We ran TPSSh on HfO2 [C2/m] and found that its calculated band-gap energy is 5.59 eV. Experiment gives HfO2 (phase not stated) a band gap of 5.68 eV (approximate value).

When Sr<sub>26</sub>ScO<sub>27</sub> [Fm-3m] is calculated with r2SCAN0, the net magnetization is 0.00 μB per atom.

When the Si<sub>0.75</sub>Ge<sub>0.25</sub>/Si<sub>0.5</sub>Ge<sub>0.5</sub> interface grown on Si<sub>0.5</sub>Ge<sub>0.5</sub>(110) is calculated with HSE06 + SOC, the conduction band offset ΔE<sub>c</sub> (positive if lower in the first layer) is 0.156 eV, the valence band offset ΔE<sub>v</sub> (positive if lower in the second layer) is -0.155 eV, the calculated E<sub>g</sub>(first layer) is 0.990 eV and the calculated E<sub>g</sub>(second layer) is 0.991 eV.

We ran dielectric-dependent PBE0 on amorphous Zn0.6Zr0.4O0.85N0.37 on InGaAs2 (remark: a learned potential made the glass; this method failed its lab check) and found that its calculated insulator band gap is 3.364 eV.

When Ca<sub>2</sub>B<sub>8</sub>O<sub>15</sub> [P-1] is calculated with DFT-HSE06, the calculated minimum direct band gap is 3.38 eV.

We ran r2SCAN+rVV10 on a cubic GaSb (111)A/paraelectric BaAl<sub>2</sub>O<sub>4</sub> (0001) junction and found that its work of interfacial separation is 0.985 J m⁻², its d<sub>min</sub> (film–substrate) is 1.96 Å and its interface dipole is 2.74 eV.

We ran r2SCAN for the defects, against the other code's G0W0 band edges on lithium nitrate [P4₃32] and found that its p-type limit of E<sub>F</sub> − E<sub>V</sub>(G0W0) is 4.08 eV and its E<sub>CBM</sub>(G0W0) − E<sub>F</sub> at the n-type doping limit is 2.30 eV.

When ZnMoN<sub>2</sub> [P6<sub>3</sub>/mmc] is calculated with HSE06 + SOC, the Seebeck coefficient S<sub>a</sub> of the undoped material at 900 K is -63 uV/K, the S<sub>c</sub> (undoped, 600 K) is -359 uV/K and the S<sub>c</sub> (undoped, 900 K) is -261 uV/K.

We ran DFT-r2SCAN on Ce<sub>2</sub>PuO<sub>6</sub> [P-3m1] and found that its valence band effective density of states N<sub>v</sub> at 300 K is 2.9e+20 per cm³, its E(VB) − E(VB−1) in the spin channel of the valence-band maximum is 0.05 eV and its energy offset to the valence-band maximum of the other spin channel is 1.36 eV.

When KBaZnFeO4 [P-1] is calculated with DFT-r2SCAN, the elastic shear modulus is 22 GPa and the Young's modulus of elasticity is 59 GPa.

We ran DFT-r2SCAN on the LuIr<sub>4</sub>B<sub>4</sub> (10-1) surface [P2/c] (remark: on (10−1), C next to Lu, H to Ir and Lu) and found that its dissociative chemisorption energy of CH<sub>4</sub> with fragments on neighbouring sites at the r²SCAN level is 0.04 eV.

When Ta at the Si position (Ta<sub>Si</sub>) in zircon-type HfSiO<sub>4</sub> is calculated with DD-RSH-CAM, the ZPL position for hole capture by a center of charge 0 is 6.12 eV, the lattice reorganization energy λ (h⁺ capture, initial q = 0) is 1.36 eV, the avg. phonon energy (h⁺ capture at q = 0) is 76 meV, the lower limit of the Huang-Rhys parameter for hole capture at q = 0 is 17.8, the classical hole capture barrier from the configuration coordinate diagram (initial charge 0) is 4.17 eV and the free-to-bound emission peak (radiative hole capture, initial q = 0) is 4.76 eV.